We ran r2SCAN on ErCuS2 (Pnma) and found that its static dielectric constant is 14.4.
When cadmium indium tin oxide (CdIn2SnO6) (R3) (+3% uniaxial strain along [1-100]) is calculated with PBEsol (remark: doubtful), the static dielectric constant is 13.8.
We ran r2SCAN on Rb2PtH4 (P42/mnm) and found that its static dielectric constant is 5.4.
When Ba2Ag2CoO2Se2 (I4/mmm) is calculated with r2SCAN and PBEsol+U, the static dielectric constant is 19.8.
We ran r2SCAN on La2Cu2O2TeSe (P4mm) and found that its static dielectric constant is 19.6.
When SbAsP2 (Cm) is calculated with r2SCAN and r2SCAN+rVV10, the static dielectric constant is 19.9.
When C12H16K2N12O16Zn (C2/m) is calculated with r2SCAN and r2SCAN+rVV10, the static dielectric constant is 5.0.
We ran r2SCAN+D3(BJ)-ATM on γ-Ca2SiO4 (Pnma) and found that its static dielectric constant is 7.5.